Computed values

HSE06 hybrid DFT predicts that a Nb atom occupying a Sn lattice site paired with a Sb atom occupying a Sn lattice site in tetragonal rutile tin dioxide has an E_b (energy released on pairing) for (Nb(Sn)–Sb(Sn))^+2 from Nb(Sn)^+1 + Sb(Sn)^+1 of -0.30 eV and an E_b (energy released on pairing) for (Nb(Sn)–Sb(Sn))^+1 from Nb(Sn)^+1 + Sb(Sn)^+1 + e⁻ of -0.23 eV.
r2SCAN meta-GGA gives U4Ir7Be6 (Im-3m, #229) a highest magnetic moment on any atom of 1.43 μ_B, a μ_0M of 0.00 T, an absolute value of the spin polarization at E_F of 0.00 % and an energetic preference for ferromagnetism over the lowest-lying alternative ordering of -6 meV per magnetic atom.
r²SCAN with HSE06 band edges gives the La vacancy in La3ONS2 (C2/m, #12) (on the 4i (0.2, 0, 0.67) site) a number of unpaired electrons per defect of charge +3 of 0.00, a number of unpaired electrons per defect of charge +2 of 1, a number of unpaired electrons per defect of charge +1 of 0.00, a number of unpaired electrons per defect of charge 0 of 1, a number of unpaired electrons per defect of charge -1 of 0.00 and a number of unpaired electrons per defect of charge -3 of 0.00.
HISS+SOC gives cesium lead bromide (Cmcm, #63) ((010)-plane biaxial strain: +3.6%, cell clamped out of plane) a computed energy band gap of 2.95 eV.
r2SCAN meta-GGA predicts that Sc6RhCu2 (Immm, #71) has an ω_p of 1.86 eV, an rms electron group velocity at E_F of 1.88 ×10⁵ m/s, an interconnect figure of merit ρλ of 29.2 ×10⁻¹⁶ Ω m², a smallest principal plasma frequency of 1.67 eV, an ω_p,max of 1.99 eV and a ρλ along the most favorable axis of 25.0 ×10⁻¹⁶ Ω m².
r2SCAN meta-GGA predicts that BaSr2Au (R3m) has a Ba-site V_zz of -1.21 ×10²¹ V/m², an electric field gradient asymmetry η at the barium nucleus of 0.00, a Ba NQCC (absolute value) of 6.93 MHz and a highest pure quadrupole resonance frequency of barium of 3.46 MHz.
r2SCAN meta-GGA gives SrCaCu2O4 (Amm2) a band gap pressure coefficient of -3.4 meV/GPa, a computed volumetric deformation potential of the energy gap of 0.32 eV, a computed rate of change of the minimum vertical gap with the natural logarithm of volume of 0.25 eV, a volume dependence of the magnetic moment, ∂ln m/∂ln V of 0.01 and a bulk modulus of elasticity of 95.5 GPa.
r²SCAN+U+rVV10 shifted to the HSE06 gap predicts that Cs3TlMn2Br8 (P-3m1) has a refractive index n (λ → ∞) of 1.78, an ε_∞ of 3.16, a real part of the complex refractive index at 589 nm of 1.82, a long-wavelength Δn of 0.063, a refractive-index anisotropy at 589 nm of 0.069 and a V_d of 24.
r2SCAN meta-GGA gives monoclinic silicon pyrophosphate an ε(0) of 6.0.
HSE06 hybrid DFT gives Ca2Au8Sn (C2/m) a computed energy band gap of 0.00 eV.
r2SCAN meta-GGA gives the neutral Si vacancy in SrScSi4N7 (P63mc, #186) (under Si-rich growth conditions, 2a site at x = 0, y = 0, z = 0.45) a Δμ_tot of 0.0 μ_B.
r2SCAN meta-GGA predicts that Ni6IrPd (P4/mmm, #123) has a heat of formation of 0.02 eV/atom.
RPA@r²SCAN predicts that lithium hexafluorostannate (P-31m, #162) has a heat of formation of -2.93 eV/atom.
GGA-PBEsol predicts that Nb3Ga4 (Immm, #71) has a V/N of 16.1 Å^3/atom.
r2SCAN meta-GGA predicts that RhPd3Si4 (Pm, #6) has a shortest Rh–Si distance of 2.39 Å and a shortest Pd–Si distance of 2.41 Å.
HSE06 hybrid DFT gives a Be atom occupying a B lattice site paired with the As vacancy in cubic boron arsenide (remark: Be_B–v_As(-1) can rearrange into a lower defect; Be_B–v_As can rearrange into a lower defect; v_As(0) can rearrange into a lower defect) an E_b (energy released on pairing) for (Be(B)–V(As))^-1 from Be(B)^-1 + V(As)^0 of 1.21 eV.